Calculated properties

As2Se3 (arsenic selenide) (P-3m1), (10-11) facet, As termination above 3 Se | r2SCAN+rVV10 | computed surface band gap: 0.66 eV
KPb2Br5 (1 0 1) (I4/mcm), half a layer of Br termination above Br and Pb | r2SCAN+rVV10 | computed surface band gap: 3.31 eV
8H-silicon carbide (10-10), half a layer of Si2C2 termination above Si3C3 | r²SCAN | computed surface band gap: 0.00 eV
CuAu-ordered copper indium sulfide (1 1 2) (P-4m2), S termination above CuIn | r²SCAN | computed surface band gap: 0.32 eV